DFT results

formula  symmetry  case  functional  result
paramontroseite VO2  Pnma  [001] axis strained uniaxially by -2%  LDA  electronic DOS in a window of about ±0.4 eV centered on the Fermi energy 0.612 states/eV per atom; spin polarization near E_F 64.32 %; largest single-site spin moment (m_max) 0.979 μ_B
Ca1 P2 Sn2  R-3m  -  LDA  electronic DOS in a window of about ±0.4 eV centered on the Fermi energy 0.137 states/eV per atom
Si6 V1 W2  I4/mmm  -  HSE06  electronic DOS in a window of about ±0.4 eV centered on the Fermi energy 0.205 states/eV per atom
In1 La2 Zn1  P4/mmm  -  r²SCAN  electronic DOS in a window of about ±0.4 eV centered on the Fermi energy 0.822 states/eV per atom
Au1 Se1  C2/c  -  AM05  electronic DOS in a window of about ±0.4 eV centered on the Fermi energy 0.283 states/eV per atom
S4 Ta1 W1  Pmmn  neutral S vacancy (next to 2 Ta and 1 W), 24 atoms/cell  rev-vdW-DF2  electronic DOS in a window of about ±0.4 eV centered on the Fermi energy 0.400 states/eV per atom
Fe1 Ni5 Pt6  Cmmm  neutral Pt vacancy (next to 2 Fe, 6 Ni and 4 Pt), 36 atoms/cell  HSE06  electronic DOS in a window of about ±0.4 eV centered on the Fermi energy 0.320 states/eV per atom; spin polarization near E_F -28.69 %; net μ_spin per cell 33.77 μ_B; largest single-site spin moment (m_max) 3.703 μ_B
C1 N1 Ta1 Ti1  P31m  with the lattice vectors of VTaCN  GGA-PBEsol  electronic DOS in a window of about ±0.4 eV centered on the Fermi energy 0.423 states/eV per atom